DFT results

[SG4] SrAg2Al3 (P6/mmm): cell volume = 118.7 Å³, number of formula units Z = 1
[r²SCAN] Ga5InN6 (P3m1): cell volume (12 atoms) = 144.5 Å³
[r²SCAN] HfTiN2 (R-3m): cell volume (hexagonal axes) = 127.3 Å³, number of formula units Z = 3
[PBE+D3] Sm-type lithium: cell volume (hexagonal axes, 9 atoms) = 169.4 Å³
[r²SCAN] Sc2Rh6P (Fm-3m): cell volume = 547.2 Å³, number of formula units Z = 4
[PBEsol+U] CsVMo2O8 (P-3m1): cell volume (12 atoms) = 222.4 Å³
[r²SCAN+rVV10] Cs2LiScCl6 (Fm-3m): cell volume = 1054 Å³, number of atoms in the cell = 40, volume per atom = 26.34 Å³
[GGA-PBEsol] FeNiSi8 (Cmmm): cell volume (20 atoms) = 280.7 Å³
[r²SCAN] CaRhZn2Ga (Imm2): cell volume (10 atoms) = 179.0 Å³, volume per atom = 17.90 Å³
[r²SCAN+rVV10] BiTl2FeO6 (R3) (remark: not the ground state): cell volume (hexagonal axes, Z = 3) = 406.6 Å³
[r²SCAN] SrNbO3 (Cmcm): cell volume (Z = 8) = 534.4 Å³
[GGA-PBEsol] GaAl6P7 (R3m): cell volume (hexagonal axes, 42 atoms) = 857.6 Å³, volume per atom = 20.42 Å³